First-principles data

Sr3Au2Zn2Sb4 (space group P-3m1); r2SCAN+rVV10; shear modulus: 27.4 GPa; Young's modulus: 70.2 GPa; Poisson ratio: 0.28; density: 7.00 g/cm³; hydrostatic bulk modulus: 51.1 GPa; universal anisotropy index: 0.74
intermetallic ZrIrCu (space group Cmcm); r²SCAN; resistivity times mean free path along worst axis: 15.5 ×10⁻¹⁶ Ω m²
Cu3RuO6 (space group R-3); r²SCAN; site moments (Cu): -0.29 μB
CaCo2CP (space group Cmcm); r²SCAN; elastic constant (C44): 70.2 GPa; elastic constant (C55): 96.5 GPa; elastic constant (C66): 92.3 GPa
Zr$_2$TiS$_5$Se (space group Cm); MVS; median energy of the optical transitions: 3.515 eV
thallium cobalt chloride TlCoCl$_4$ (space group P$\bar{1}$); r2SCAN+U+rVV10; electrons per atom (filled shells, Tl 6s): 1.9; band centre from the valence band top (filled shells, Tl 6s): -2.72 eV; electrons per atom (filled shells, Tl 6p): 0.8; electrons per atom (filled shells, Co 3d): 7.0; band centre from the valence band top (filled shells, Co 3d): -4.54 eV; electrons per atom (filled shells, Cl 3p): 5.4
Sc$_4$SiSe$_3$ (space group I4/mmm); r²SCAN; volume: 20 Å³ per atom
C$_6$H$_5$FN$_2$ (space group P$\bar{1}$); LDA (remark: doubtful); mean electron effective mass: 5.10 electron masses
AgRhP$_2$O$_8$ (space group C2/m); PBEsol; density of states within about 0.4 eV of the Fermi level: 0.511 states/eV per atom; largest spin moment on one atom: 0.000 μB
strontium aluminum ruthenium oxide SrAlRuO$_6$ (space group P312), temp. 600 K; r²SCAN; median free path (heat carriers): 5.5 nm; median speed (heat carriers): 3.1 km/s; median lifetime (heat carriers): 1.8 ps
NiCu3 (space group Imm2); r²SCAN; elastic constant (C44): 47.9 GPa; elastic constant (C55): 59.8 GPa; elastic constant (C66): 51.4 GPa
intermetallic V$_2$Ir$_3$Zn (space group P4/mmm); PBEsol+SOC; density of states within about 0.2 eV of the Fermi level: 0.929 states/eV per atom
CuMgRhO4 (space group Imma); HSE06; computed least direct gap: 0.22 eV
Bi$_3$Sc$_6$As$_2$Te (space group C2/m); r²SCAN; states at Fermi level with spin-orbit coupling: 0.29 per eV per atom
YMn₄Ga₄Al₄ intermetallic (space group #139); r²SCAN; density: 5.67 g/cm³; energy above competing phases: 57 meV/atom; cohesive energy: 3.62 eV/atom; states at Fermi level: 0.45 per eV per atom
intermetallic La$_2$IrAl$_3$ (space group R$\bar{3}$m); r²SCAN; states at Fermi level with spin-orbit coupling: 0.38 per eV per atom; cohesive energy with spin-orbit coupling: 4.81 eV/atom